| Compound | Symmetry | Case | Functional | Result |
|---|---|---|---|---|
| ordered K2Na0.5Li0.5BP2 | Cm | under 3 GPa pressure | DFT-PBEsol | volume 22.6 A^3/atom |
| P4mm BaTiO3(110) on Fm-3m Mg2Si(110), fit 3 | - | - | r²SCAN+rVV10 | W_sep 1.47 J/m2; smallest cross-interface atomic separation 1.77 Å; interface dipole potential -0.285 eV |